Calculated properties

- Sr2Ga2Sn3 in Cmcm: DFT (r2SCAN) Sn 5p electron count per atom (filled states) 3.1, centroid of the occupied Sn 5p PDOS (EF = 0) -2.52 eV
- Ca2Mo3O8 in P-1: r²SCAN+U Mo 4d electron count per atom (filled states) 3.8, mean energy of the filled molybdenum 4d states measured from the valence band edge -3.85 eV, O 2p electron count per atom (filled states) 5.0, mean energy of the filled oxygen 2p states measured from the valence band edge -3.87 eV
- InZnBiF6 in P312: DFT (r2SCAN) Bi 6s electron count per atom (filled states) 1.9, mean energy of the filled bismuth 6s states measured from the valence band edge -8.55 eV, Bi 6p electron count per atom (filled states) 1.0, mean energy of the filled bismuth 6p states measured from the valence band edge -5.18 eV, Zn 3d electron count per atom (filled states) 10, mean energy of the filled zinc 3d states measured from the valence band edge -4.59 eV
- Ce4O4Se3 in Amm2: DFT (r2SCAN) Ce 5d electron count per atom (filled states) 1.3, centroid of the occupied Ce 5d PDOS (EF = 0) -4.82 eV, Ce 4f electron count per atom (filled states) 1.2, centroid of the occupied Ce 4f PDOS (EF = 0) -0.55 eV, O 2p electron count per atom (filled states) 4.7, centroid of the occupied O 2p PDOS (EF = 0) -4.75 eV